Simulation summary

- Mg2ZnS3 [Cc, #9]: DFT-r2SCAN vibrational entropy (50 K) 13.2 J/(mol K), vibrational entropy (100 K) 45.0 J/(mol K), vibrational entropy (200 K) 109.8 J/(mol K), vibrational entropy (298 K) 159.6 J/(mol K), vibrational entropy (600 K) 257.4 J/(mol K), vibrational entropy (1000 K) 331.8 J/(mol K)
- VOH3 [Aem2]: PBEsol+DMFT electronic heat capacity coefficient γ 56.95 mJ/(mol K²)
- AgAl with Sb on 1 of 10 Al sites: DFT-r2SCAN (remark: it fails the test of stability) volume change on forming from the elements -1.55 %, heat of formation 0.0219 eV/atom, energy above competing phases 0.068 eV/atom
- Sc4RhCu2Ga [R-3m, #166]: DFT-r2SCAN energy above hull 0.0 meV/atom, cohesive energy 4.61 eV/atom, states at Fermi level 0.59 per eV per atom, unenhanced Sommerfeld coefficient 11.20 mJ/(mol K²), density 5.75 g/cm³
- YMn2Se4 [Cmcm, #63]: DFT-r2SCAN energy above hull 34 meV/atom, cohesive energy 4.25 eV/atom, states at Fermi level 0.29 per eV per atom, unenhanced Sommerfeld coefficient 4.76 mJ/(mol K²), density 5.55 g/cm³
- TiCo4Ni [F-43m, #216]: PBEsol+DMFT electronic heat capacity coefficient γ 80.28 mJ/(mol K²)
- VTe2 [R-3m]: r²SCAN+rVV10 energy above hull 138 meV/atom, cohesive energy 3.72 eV/atom, states at Fermi level 0.15 per eV per atom, unenhanced Sommerfeld coefficient 1.05 mJ/(mol K²), density 6.50 g/cm³, formation energy with spin-orbit coupling -0.404 eV/atom
- LaZnSn2 [P4/nmm, #129]: DFT-r2SCAN energy above hull 35 meV/atom, cohesive energy 3.53 eV/atom, states at Fermi level 0.42 per eV per atom, unenhanced Sommerfeld coefficient 3.92 mJ/(mol K²), density 7.05 g/cm³, formation energy with spin-orbit coupling -0.554 eV/atom
- Hf4MoSi3C8 [P3m1]: PBEsol+DMFT electronic heat capacity coefficient γ 6.83 mJ/(mol K²)
- BaMg(SO4)2 [R-3, #148]: DFT-r2SCAN vibrational entropy (50 K) 18 J/(mol K), vibrational entropy (100 K) 62 J/(mol K), vibrational entropy (200 K) 149 J/(mol K), vibrational entropy (298 K) 218 J/(mol K), vibrational entropy (600 K) 378 J/(mol K), vibrational entropy (1000 K) 516 J/(mol K)
- Y3CoIn [P-1]: DFT-r2SCAN energy above hull 99 meV/atom, cohesive energy 4.17 eV/atom, states at Fermi level 0.61 per eV per atom, unenhanced Sommerfeld coefficient 7.15 mJ/(mol K²), density 5.61 g/cm³
- ZrRu2In [Fm-3m, #225]: PBEsol+DMFT electronic heat capacity coefficient γ 11.216 mJ/(mol K²)